Ta2SiTe4 (P21/c) was studied in r2SCAN+rVV10 shifted to the HSE06 gap, where its calculated offset of the absorption onset above the band gap equals 0.35 eV, its direct optical absorption onset E_onset at 10 μm⁻¹ equals 0.74 eV, its linear absorption coefficient (direct transitions, 589 nm) equals 26 per μm and its ideal solar cell efficiency η (thickness L = 0.5 μm, direct absorption) equals 3.9 %.
Within r2SCAN+U, FeB4O7 (P21/m) (at 300 K) is found to have a κL ∥ a (within one 100 nm grain) of 6.9 W/(m K), a lattice thermal conductivity along the b axis within a single 100 nm grain of 9.3 W/(m K) and a lattice thermal conductivity along the c axis within a single 100 nm grain of 7.1 W/(m K).
Within optB88-vdW, KCu₃S₂ (potassium copper sulfide) (C2/m, monoclinic) is found to have an E_f of -0.55 eV atom⁻¹.
Li₂YUF₈ (lithium yttrium uranium fluoride) (I4̄, tetragonal) was studied in r2SCAN+U, where its E_above_hull equals 35 meV per atom and its mass per unit volume equals 5.33 g/cm^3.
amorphous Nb59Ti41 oxide was studied in r2SCAN+rVV10 (remark: a learned potential made the glass), where its mass density ρm equals 4.168 g/cm^3, its modulus of elasticity in tension equals 73.416 GPa, its average coordination number of the cations equals 5.508, its average bond length d_avg equals 1.933 angstrom and its formation energy E_f equals -3.000 eV atom⁻¹.
Within r2SCAN+rVV10, amorphous Hf₃₀.₈La₃O₆₆.₂ (remark: a learned potential made the glass) is found to have an isochoric specific heat capacity from harmonic phonons at 100 K of 0.118 J g⁻¹ K⁻¹, an isochoric specific heat capacity from harmonic phonons at 150 K of 0.174 J g⁻¹ K⁻¹, an isochoric specific heat capacity from harmonic phonons at 200 K of 0.217 J g⁻¹ K⁻¹, an isochoric specific heat capacity from harmonic phonons at 250 K of 0.250 J g⁻¹ K⁻¹, an isochoric specific heat capacity from harmonic phonons at 300 K of 0.274 J g⁻¹ K⁻¹ and an isochoric specific heat capacity from harmonic phonons at 400 K of 0.304 J g⁻¹ K⁻¹.
intermetallic PdInGa (Pnma, orthorhombic) was studied in r²SCAN, where its density of electronic states at εF equals 0.32 per eV per atom.
Within r²SCAN, a random solid solution of Ti₀.₂₆₂Sn₀.₇₃₈O₂ (P4₂/mnm, tetragonal) is found to have an alloy formation energy relative to the end members of 20.2 meV per atom, an interaction parameter Ω of 0.313 eV per shared site, a mass per unit volume of 6.27 g/cm^3 and a relative volume deviation from Vegard's law of 0.3 %.
Ni₁₁Ge₂Se₄ (P4mm, tetragonal) was studied in r2SCAN+rVV10, where its interlayer sliding barrier equals 9.43 meV/Å² and its interlayer slip barrier (harder-to-shear interface if there are two) equals 9.43 meV/Å².
Within r²SCAN, BaMgCuGa (R3m) is found to have a density of electronic states at εF of 0.46 per eV per atom.
Within r2SCAN+rVV10, C₂H₁₀F₇N₂Ta (C2/c, monoclinic) is found to have a me* along a of 40 mₑ.
Within r2SCAN+U, Cu₃ZnF₈ (copper zinc fluoride) (Cm, monoclinic) is found to have an average Bader charge of Cu of 1.46 e, an average Bader charge of Zn of 1.53 e and an average Bader charge of F of -0.74 e.
Within r²SCAN, the F–Li complex (Fᵢ–Li_Ga) in wurtzite GaN (P6₃mc, hexagonal) (remark: Li_Ga–F_i(+1) can rearrange into a lower defect; Li_Ga–F_i can rearrange into a lower defect; F_i can rearrange into a lower defect) is found to have a binding energy of the complex ((Li_Ga-Fᵢ)⁺ formed from Li_Ga⁰ + Fᵢ⁺, positive means attraction) of 1.97 eV.
Ca₂Pd₄SnSb₃ (calcium palladium tin antimonide) (P4̄m2, tetragonal) was studied in r²SCAN, where its bulk resistivity times mean free path along the axis where the product is largest equals 17.5 ×10⁻¹⁶ Ω m².
Within HSE, the (001) facet of Ag₃CuIn₄Te₈ (silver copper indium telluride) (P4̄, tetragonal) (outermost layer half a plane of Te, subsurface AgIn, 2 Te and CuIn, from the bulk band edges) is found to have a CBM depth below vacuum of 3.84 eV.
CuAt (I4/m, tetragonal) was studied in r2SCAN+rVV10, where its E_above_hull equals 4 meV per atom, its mass per unit volume equals 7.30 g/cm^3 and its formation energy with SOC equals 0.057 eV atom⁻¹.